First-principles data

BaNbSbO6 [P-31c], W on Sb's site / r²SCAN with HSE06 band edges (remark: further charges may be stable) / zero-phonon energy for hole capture at a centre of charge 0: 3.34 eV / relaxation energy for hole capture in charge state 0: 0.96 eV / mean phonon energy ħω for hole capture at q = 0: 75 meV / peak emission energy E_em for hole capture at charge 0 (if radiative): 2.38 eV / PL band width W(300 K) for hole capture by the 0 state: 0.67 eV
Mn3Ru2CoAs3 [Amm2] / r²SCAN+rVV10 / magnetization M: 1.28 μB per atom
Zn3InGaO6 [R3m] / r2SCAN meta-GGA / mean polar LO phonon energy: 65 meV
Mg3Ag2Zn4 [C2/m] / r2SCAN meta-GGA / DOS at the Fermi level: 0.22 per eV per atom
telluronevskite (Bi3TeSe2) [P-3m1] / rev-vdW-DF2 / magnetization M: 0.00 μB per atom
CaP4O11 [Cmce] / r2SCAN meta-GGA / first-neighbor distance r(P–O): 1.45 Å / first-neighbor distance r(Ca–O): 2.28 Å
C20H18F8I2N4O2 [P-1] / r²SCAN+rVV10 / ΔE_f: -0.44 eV atom⁻¹
YbRu2P2 [I4/mmm] / r2SCAN meta-GGA / average on-site harmonic force constant for ytterbium: 93 N/m / average on-site harmonic force constant for ruthenium: 272 N/m / average on-site harmonic force constant for phosphorus: 201 N/m
Na2CuP [Cmcm], holes / r²SCAN + spin-orbit coupling (remark: The undoped crystal's own electrons and holes change the coefficient by 10 μV/K or more up to 10¹⁹ per cm³ at 900 K, and the second set's often at heavier doping and lower temperature too. Those values hang on the gap, and on giving electrons and holes the same relaxation time. r2SCAN usually makes a gap too narrow. HSE06 gives these bands a gap of 1.31 eV) / thermoelectric power (TEP) at 900 K with doping of 1e+18 per cubic centimetre: 142 μV/K / thermoelectric power (TEP) at 900 K with doping of 1e+19 per cubic centimetre: 516 μV/K / thermoelectric power (TEP) at 900 K with doping of 1e+20 per cubic centimetre: 335 μV/K / thermoelectric power (TEP) at 900 K with doping of 1e+21 per cubic centimetre: 148 μV/K
Fm-3m Au(111) on P63/mcm Hf5Si3(0001) / r²SCAN+rVV10 / work of interfacial separation: 4.02 J m⁻² / shortest nearest-neighbour distance across the interface: 2.47 Å / contact potential: 2.09 eV
LiTlNd2Mo4O16 [C2/c], oxygen vacancy, site 8f at 0.23 0.16 0.87 / r²SCAN with HSE06 band edges / number of unpaired electrons (q = +2): 0.00 / number of unpaired electrons (q = +1): 1 / number of unpaired electrons (q = 0): 0.00 / number of unpaired electrons (q = -1): 1
MnZrI6 [P-31c] / r²SCAN+U+rVV10 / atomic volume: 37.7 A^3/atom
Sr2PtO4 [I41/acd] / HSE06 hybrid DFT / calculated minimum direct band gap: 2.05 eV / calculated E_gap with SO coupling: 1.89 eV / calculated spin-orbit-corrected direct band-gap energy: 1.89 eV
MgZn7O8 (21-30) surface [P3m1], terminated by Zn2O2 over Zn2O2 and Zn2O2, from the bulk band edges / HSE06 hybrid DFT / surface ionization potential: 7.10 eV
HfBiTe, 2D slab, two layers, turned 180°, Te over Bi / r²SCAN+D3(BJ) / unit-cell edge length a: 3.745 Å / average nearest-neighbor distance ⟨d_NN⟩: 2.905 Å / height difference Δz between the highest and lowest atoms: 11.95 Å / center-to-center interlayer distance: 7.941 Å
BiInO3 [Pcca] / r2SCAN meta-GGA / electron occupation of the 6s subshell per bismuth atom: 1.7 / occupied Bi 6s band center relative to the valence band maximum: -8.33 eV / electron occupation of the 6p subshell per bismuth atom: 1.4 / occupied Bi 6p band center relative to the valence band maximum: -3.58 eV / electron occupation of the 5s subshell per indium atom: 0.6 / occupied In 5s band center relative to the valence band maximum: -4.92 eV
GdFe4B [P6/mmm] / r2SCAN meta-GGA / mean Bader basin volume V_Bader of Gd: 16.3 Å3 / mean Bader basin volume V_Bader of Fe: 13.3 Å3 / mean Bader basin volume V_Bader of B: 9.8 Å3
Sr2MnHfS5 [Cmc21], at 300 K / r2SCAN meta-GGA / κ_L ∥ a (within one 100 nm grain): 2.0 W/m·K / b-axis lattice thermal conductivity of a single 100 nm grain: 0.70 W/m·K / grain-interior phonon thermal conductivity parallel to c at 100 nm grain size: 0.62 W/m·K
scheelite-type ZrSiO4, iridium atom occupying a silicon lattice site, 12.5% Ir / DD-r²SCANH (remark: doubtful) / calculated largest gap near E_F: 2.594 eV; vs measured: undoped ZrSiO4 (amorphous): band gap = 6.0 eV
Mg2TiGa [P4/mmm] / r2SCAN meta-GGA / plasma energy: 2.51 eV / √⟨v_F²⟩: 4.46 ×10⁵ m/s / ρλ: 38.7 ×10⁻¹⁶ Ω m² / plasma frequency along the direction where it is lowest: 1.53 eV / ω_p,max: 2.87 eV / electrical resistivity times electron mean free path (ρ·λ) for transport along the best axis: 31.2 ×10⁻¹⁶ Ω m²
CsPaAs2 [R-3m] / HSE06 hybrid DFT / calculated minimum direct band gap: 1.93 eV / calculated E_gap with SO coupling: 1.82 eV / calculated spin-orbit-corrected direct band-gap energy: 1.89 eV
K4Nb6O17 [Pna21] / r2SCAN meta-GGA (remark: without LO-TO splitting) / highest phonon wavenumber at q = 0 (without LO–TO splitting): 918 cm⁻¹
Mg3In2S6 [R3] / HSE06 hybrid DFT / calculated minimum direct band gap: 2.69 eV / calculated E_gap with SO coupling: 2.69 eV
TiSiC2 [P-4m2], +2% uniaxial strain along [001], other dimensions held / r2SCAN meta-GGA (remark: without LO-TO splitting) / highest phonon wavenumber at q = 0 (without LO–TO splitting): 812 cm⁻¹
C22H10Br2F4 [P-1] / r²SCAN+rVV10 / electron occupation of the 2p subshell per carbon atom: 2.7 / occupied C 2p band center relative to the valence band maximum: -5.28 eV / electron occupation of the 1s subshell per hydrogen atom: 0.7 / occupied H 1s band center relative to the valence band maximum: -6.09 eV / electron occupation of the 4p subshell per bromine atom: 4.9 / occupied Br 4p band center relative to the valence band maximum: -3.37 eV
Ti3Ir2Ga3 [P-62m] / r2SCAN meta-GGA / ε_1 at 633 nm: -4.5 / imaginary dielectric function ε_2(633 nm): 32
BaN3Cl [P21/m] / RS-DDH / calculated energy gap: 6.56 eV
MoO3 [P212121] / HSE06 hybrid DFT / electronic contribution to the dielectric constant: 4.91 / lowest Γ-point optical vibrational wavenumber: 70 cm⁻¹ / highest optical phonon frequency for q → 0 including the nonanalytic term: 1027 cm⁻¹; vs measured: MoO3 (Pnma): electronic permittivity = 5.7
La5Si3 (101) surface [I4/mcm], terminated by a half-occupied layer of La over La and Si / r2SCAN meta-GGA / isotropic part of the surface stress tensor (positive for tension): 0.5 N/m
La2IrAg [P4/mmm] / GGA-PBEsol / atomic volume: 23.8 A^3/atom
K3NpO4(OH)2 [Pccn] / r2SCAN meta-GGA / G-modulus: 18.6 GPa / Young's modulus E: 47.6 GPa / Poisson's ratio: 0.28 / ρ: 4.18 g/cm³ / bulk modulus −V(∂P/∂V): 35.4 GPa / universal elastic anisotropy index: 0.39
Ba2MgAu3As4 [P-4m2] / r2SCAN meta-GGA / first-neighbor distance r(Au–As): 2.66 Å / first-neighbor distance r(Mg–As): 2.76 Å / first-neighbor distance r(Ba–As): 3.49 Å